Crystal  Symmetry  Theory  Inversion energy by G0W0 (negative if inverted) [eV]  Margin of the class by G0W0 [eV]
ordered AlSb₀.₇₅As₀.₂₅  P-43m, no. 215  G0W0@HSE06 with spin-orbit coupling  1.73  1.73